According to r2SCAN+U, ZrCoSbO6 in P42nm (at 300 K) has a cubic-to-harmonic force ratio in percent at classical thermal displacements of 14, a percent 4-phonon contribution to τ⁻¹ of heat-carrying phonons of 5 and a coherence contribution to lattice thermal conductivity in percent of 8.
According to r2SCAN+rVV10, InAsTe3 in P21/m (at 300 K) has a cubic-to-harmonic force ratio in percent at classical thermal displacements of 23, a percent 4-phonon contribution to τ⁻¹ of heat-carrying phonons of 7 and a coherence contribution to lattice thermal conductivity in percent of 18.
According to r2SCAN meta-GGA, bcc Fe in Im-3m (at 300 K) has a cubic-to-harmonic force ratio in percent at classical thermal displacements of 12, a percent 4-phonon contribution to τ⁻¹ of heat-carrying phonons of 18 and a coherence contribution to lattice thermal conductivity in percent of 0.00.
At the r2SCAN meta-GGA level, BaB5O7F3 in Cmc21 (at 300 K) shows a cubic-to-harmonic force ratio in percent at classical thermal displacements of 11, a percent 4-phonon contribution to τ⁻¹ of heat-carrying phonons of 30 and a coherence contribution to lattice thermal conductivity in percent of 35.
At the r2SCAN meta-GGA level, ε-zinc dihydroxide (at 300 K) shows a cubic-to-harmonic force ratio in percent at classical thermal displacements of 23, a percent 4-phonon contribution to τ⁻¹ of heat-carrying phonons of 17 and a coherence contribution to lattice thermal conductivity in percent of 3.
At the r2SCAN+rVV10 level, InBaGeF in P4/nmm (at 300 K) shows a cubic-to-harmonic force ratio in percent at classical thermal displacements of 22, a percent 4-phonon contribution to τ⁻¹ of heat-carrying phonons of 7 and a coherence contribution to lattice thermal conductivity in percent of 3.
At the r2SCAN meta-GGA level, β-AlGaO3 (at 600 K) shows a cubic-to-harmonic force ratio in percent at classical thermal displacements of 18, a percent 4-phonon contribution to τ⁻¹ of heat-carrying phonons of 7 and a coherence contribution to lattice thermal conductivity in percent of 5.
According to r2SCAN+U, CoTeO4 in P21/c (at 300 K) has a cubic-to-harmonic force ratio in percent at classical thermal displacements of 13, a percent 4-phonon contribution to τ⁻¹ of heat-carrying phonons of 4 and a coherence contribution to lattice thermal conductivity in percent of 1.